Compound, Space group, Case, Functional, Remark, Magnetization M [μ_B/atom]
V11AlSr2O22, Amm2, -, r²SCAN+U, -, 0.00
AlZnSr2, R3m, -, r²SCAN+rVV10, -, 0.04
AuPd8Fe2, -, "(001)-oriented slab, thickness: approx. 12 Å, indexing: ordered cell, substitution: Pt for outermost Pd", WC, -, 0.81
SnCo2Sc2, Cmmm, -, r2SCAN, -, 0.36
NbGdRa2O6, Fm-3m, -, r2SCAN, -, 0.70
RhSr3O6, C2/m, -, r2SCAN, -, 0.00
SrScPuO6, P-31c, -, r2SCAN, -, 0.11
AuV12Ge3, Pmmm, -, r2SCAN, -, 0.00
Cu2PtCo3, P-3m1, -, r2SCAN, the magnetic order is undecided, 1.00
Li2Mn3SbO8, P-1, -, r²SCAN+U, -, 0.29
BeZnS2, P-4m2, -, r²SCAN+rVV10, -, 0.00
Sr2CaAl, P4mm, -, r2SCAN, -, 0.00
Mn2As (dimanganese arsenide), F-43m, -, PBEsol, doubtful, 0.33
In2ZrY, Pmmm, -, r2SCAN, -, 0.00
La5Mo4O16, P1, -, r²SCAN+U, -, 0.12
RuRb2Cl5, P4/mmm, -, r²SCAN+rVV10, -, 0.00